Simulation summary

Q: What does r2SCAN meta-GGA give for AgCd2InS4 (space group Cm, monoclinic)?
A: The lowest photon energy hν with α ≥ 10 μm⁻¹ is 3.115 eV, the reflectance at 589 nm is 19.18 %, the refractive index at 589 nm is 2.535, the k at 589 nm is 0.224, the refractive index at 193 nm is 2.167 and the k at 193 nm is 1.548.

Q: What does r²SCANh give for K2Au2ZrTe4 (space group C222, orthorhombic)?
A: The lowest photon energy hν with α ≥ 10 μm⁻¹ is 2.102 eV, the reflectance at 589 nm is 33.76 %, the refractive index at 589 nm is 3.709, the k at 589 nm is 0.472, the refractive index at 193 nm is 2.053 and the k at 193 nm is 1.464.

Q: What does SCAN+rVV10 give for LaAlSe2 (space group Cm, monoclinic) (pressurized to 3 GPa)?
A: The lowest photon energy hν with α ≥ 10 μm⁻¹ is 1.375 eV, the reflectance at 589 nm is 43.75 %, the refractive index at 589 nm is 4.070, the k at 589 nm is 1.799, the refractive index at 193 nm is 2.015 and the k at 193 nm is 2.204.

Task: estimate the rev-vdW-DF2 result for 2H β-GaSe (-0.5% [0001] uniaxial strain).
Answer: lowest photon energy hν with α ≥ 10 μm⁻¹ 2.628 eV, reflectance at 589 nm 30.53 %, refractive index at 589 nm 3.460, k at 589 nm 0.172, refractive index at 193 nm 2.114 and k at 193 nm 2.527
Experimentally, unstrained GaSe (phase not stated) has a refractive index of 2.94 (at 589 nm).